Calculated properties

Formula; Symmetry; Theory; Result
tausonite (SrTiO3); -; vdW-DF2; "conventional cell volume (Z = 1) 63.60 Å³; volume per atom 12.72 Å³"
Hg3Mg2Zn2Se7; P1, triclinic; r2SCAN; conventional cell volume (14 atoms) 370.5 Å³
Hg2GeSe4; C2; LDA; conventional cell volume (Z = 2) 352.6 Å³
wolframite-type GaNbO4; -; OFR2; conventional cell volume (Z = 2) 127.0 Å³
Ca2GaN; Cmcm; r2SCAN; "conventional cell volume 324.5 Å³; number of formula units Z 4"
WMo3Se8; P-6m2, hexagonal; PET-MAD-S 1.6+D3(BJ) (machine-learned potential); "conventional cell volume 249.0 Å³; number of atoms in the cell 12"
AlTe; P-6m2; r2SCAN; "conventional cell volume 261.3 Å³; number of formula units Z 4; volume per atom 32.66 Å³"
InGa2BAs4; R3m, rhombohedral; PET-MAD-S 1.6 (machine-learned potential); "conventional cell volume (hexagonal axes) 522.7 Å³; number of atoms in the cell 24"